Calculated properties

At the r2SCAN+rVV10 level, strontium protactinium sulfide (Sr₂PaS₄) (Pbam) shows a distance to the convex hull of 19 meV per atom, an E_coh of 5.54 eV per atom, a ρ_calc of 4.71 g/cm3 and a formation energy with SOC of -2.245 eV per atom.
According to r2SCAN+U, cadmium indium neptunium bromide (CdInNpBr₆) (P3̄1c) has a distance to the convex hull of 48 meV per atom and a ρ_calc of 4.71 g/cm3.
According to r2SCAN+U, lithium molybdenum oxide (LiMo₃O₈) (C2/m) has an electron density-of-states effective mass of 2.8 mₑ, an effective density of states at the conduction band edge at 300 K of 1.2e+20 cm^-3, a splitting between the lowest CB and the next like-spin CB of 0.30 eV, an effective hole mass of 7.4 mₑ, a density of states effective mass of holes of 9.7 mₑ and an effective valence band density of states (300 K) of 7.6e+20 cm^-3.
According to r2SCAN+rVV10 with HSE06 band edges, an interstitial hydrogen atom in N₂PtS₂ (C2/m) (defect formation energy minimized over growth conditions) has an energy of formation for net charge +1 with the electron chemical potential at the VBM of -0.03 eV, an energy of formation for net charge 0 with the electron chemical potential at the VBM of 1.51 eV and an energy of formation for net charge -1 with the electron chemical potential at the VBM of 3.52 eV.
At the hybrid DFT (HSE06) level, a selenium-site vacancy in ordered ZnSe₀.₅S₀.₅ (R3m) shows an ε(2+/0) − E_v of 1.26 eV, an E_c − ε(2+/0) of 1.36 eV, an ε(0/2-) − E_v of 2.56 eV and an E_c − ε(0/2-) of 0.06 eV.
At the DFT-PBEsol level, SbTeZn₂ (Amm2) (same cell size and shape as Cu₂SbTe) shows a calculated energy band gap of 0.00 eV.
According to DFT (r2SCAN), TiCo3Ir2Al2 (P-4m2) has a Ti-projected spin moment magnitude from a calculation with spin-orbit coupling of 0.19 μB, an Ir-projected spin moment magnitude from a calculation with spin-orbit coupling of 0.19 μB and a total spin magnetic moment with spin-orbit coupling of 4.74 μB per formula unit.
At the r2SCAN+rVV10 level, a pyrochlore Bi₂Ru₂O₇ (111)/face-centered cubic Rh (111) junction shows an ideal work of separation of 2.49 J/m², a shortest interatomic distance across the interface of 2.03 Å and a contact potential V_c of -1.39 eV.
At the DFT (r2SCAN) level, a neutral oxygen-site vacancy in Bi₆O₂₀P₄Sr (P1̄) (under O-rich conditions, 2i site with fractional coordinates 0.32, 0.91, 0.9) shows a defect formation energy (no ionic relaxation) of 4.36 eV and a ΔM_net of 0.0 μB.
According to DFT (r2SCAN), calcium aluminum nitride (Ca₃Al₃N₅) (P1̄) has a one-dimensional r.m.s. amplitude of vibration of calcium atoms at 0 K of 0.050 Å, a one-dimensional r.m.s. amplitude of vibration of aluminum atoms at 0 K of 0.043 Å and a one-dimensional r.m.s. amplitude of vibration of nitrogen atoms at 0 K of 0.056 Å.
According to DFT (r2SCAN), hafnium nickel arsenide (Hf₂Ni₃As₃) (Pnma) has a 5d orbital population per Hf atom (occupied states) of 3.2, a Hf 5d-band center vs. E_F (occupied states) of -3.37 eV, a 3d orbital population per Ni atom (occupied states) of 8.9, a Ni 3d-band center vs. E_F (occupied states) of -2.32 eV, a 4s orbital population per As atom (occupied states) of 1.5 and an As 4s-band center vs. E_F (occupied states) of -12.61 eV.
At the DFT (r2SCAN) level, LaCoRuP2 (I-4m2) shows a rigidity modulus of 67.2 GPa, a modulus of elasticity in tension of 173 GPa, a lateral contraction ratio ν of 0.28, a ρ_calc of 7.08 g/cm3, a bulk modulus of elasticity of 127 GPa and a universal anisotropy index (5G_V/G_R + K_V/K_R − 6) of 0.94.